{"formula": "(101)-oriented orthorhombic SrBr2·H2O surface", "sg": "Pnma", "case": "top layer H, then Br, O and H, from the bulk band edges", "xc": "r2SCAN meta-GGA", "surface ionization energy [eV]": 6.1}
{"formula": "TiMoGe", "sg": "Pmm2", "xc": "WC", "remark": "doubtful: it includes the strain energy of another functional's geometry", "energy of formation [eV/atom]": -0.4}
{"formula": "Sr3ZnGe3", "sg": "C2/m", "xc": "r2SCAN meta-GGA", "electrons per atom (filled shells, Zn 3d)": 10, "band centre from the Fermi level (filled shells, Zn 3d) [eV]": -7.82, "electrons per atom (filled shells, Ge 4s)": 1.6, "band centre from the Fermi level (filled shells, Ge 4s) [eV]": -8.57, "electrons per atom (filled shells, Ge 4p)": 3.7, "band centre from the Fermi level (filled shells, Ge 4p) [eV]": -2.41}
{"formula": "trigonal RbKNaAs", "sg": "P-3m1", "xc": "r2SCAN+rVV10 shifted to the HSE06 gap", "refractive index at 589 nm (across c)": 3.30, "refractive index at 589 nm (along c)": 3.13}